Calculated properties

HfZr2TiO8 [P-1] | DFT (PBEsol) | volume of the unit cell 144.4 Å³ | number of formula units Z 1 | volume per atom 12.03 Å³
hcp In [P63/mmc] | r2SCAN meta-GGA | volume of the unit cell (2 atoms) 52.87 Å³ | volume per atom 26.44 Å³
PbGaSiH [P3m1] | DFT (PBEsol) | volume of the unit cell 71.14 Å³ | number of atoms in the cell 4
cubic AlRhTiMg [F-43m, no. 216] | DFT (PBEsol) | volume of the unit cell (16 atoms) 238.6 Å³
Pt [Im-3m] | r2SCAN meta-GGA | volume of the unit cell (2 atoms) 30.96 Å³
cubic niobium nitride [Fm-3m, no. 225] | r2SCANh | volume of the unit cell 85.04 Å³ | number of formula units Z 4
B1 calcium telluride | HSE06 hybrid DFT | volume of the unit cell 260.1 Å³ | number of formula units Z 4 | volume per atom 32.51 Å³
orthorhombic titanium diboride [Cmmm, no. 65] | r2SCAN meta-GGA | volume of the unit cell 152.3 Å³ | number of formula units Z 6
monoclinic GaSc3YN5 [Cm, no. 8] | PET-OMAD-S (machine-learned potential) | volume of the unit cell 230.4 Å³ | number of atoms in the cell 20
ScCuS2 [P-421m] | PET-OMAD-S (machine-learned potential) | volume of the unit cell (Z = 2) 136.3 Å³
cubic InIrLa3 [Pm-3m, no. 221] | DFT (PBE) | volume of the unit cell 176.1 Å³ | number of formula units Z 1
hexagonal Ga3PdSc3Ge2 [P-62m, no. 189] | LAK | volume of the unit cell 162.0 Å³ | number of atoms in the cell 9
orthorhombic GaPdSc [Pnma, no. 62] | r2SCAN meta-GGA | volume of the unit cell (12 atoms) 206.9 Å³ | volume per atom 17.24 Å³
triclinic V7P6O24 [P-1, no. 2] | r2SCAN meta-GGA | volume of the unit cell (Z = 1) 411.4 Å³
Mg2SSe [P-4m2] | CHGNet 0.3.0 (machine-learned potential) | volume of the unit cell 100.5 Å³ | number of formula units Z 1
tetragonal CuBaTeF [P4/nmm, no. 129] | r2SCAN+rVV10 | volume of the unit cell (8 atoms) 180.2 Å³
monoclinic AlB3P4 [Cm, no. 8] | PET-OMAD-S (machine-learned potential) | volume of the unit cell (16 atoms) 217.8 Å³ | volume per atom 13.61 Å³
ZrWN2 [P-3m1] | PET-OMat-S (machine-learned potential) | volume of the unit cell 44.72 Å³ | number of formula units Z 1
cubic Ga3Mo2Li [P4132, no. 213] | r2SCAN meta-GGA | volume of the unit cell 329.8 Å³ | number of formula units Z 4 | volume per atom 13.74 Å³
orthorhombic AgLaCa [Pnma, no. 62] | r2SCAN meta-GGA | volume of the unit cell (12 atoms) 363.4 Å³
In2GaYN4 [Amm2] | r2SCAN-L | volume of the unit cell (Z = 2) 244.5 Å³
rhombohedral cesium nitrate [R3m, no. 160] | HSEsol | volume of the unit cell (hexagonal axes) 307.2 Å³ | number of formula units Z 3 | volume per atom 20.48 Å³
orthorhombic TiReB2 [Amm2, no. 38] | PET-OMat-S (machine-learned potential) | volume of the unit cell 80.47 Å³ | number of formula units Z 2
monoclinic ordered Cs0.75Rb0.25PbBr3 [Pm, no. 6] | r2SCAN meta-GGA | volume of the unit cell 757.7 Å³ | number of atoms in the cell 20 | volume per atom 37.88 Å³